Computed values

| Compound | Space group | System | Method | Formation energy ΔE$_{f}$ with the Fermi level at the center of the bandgap [eV] |
|---|---|---|---|---|
| BiF5 | I4/m | Zr on Bi's site, in equilibrium with the phases into which the crystal would decompose | r2SCAN+rVV10 with HSE06 band edges | 1.72 |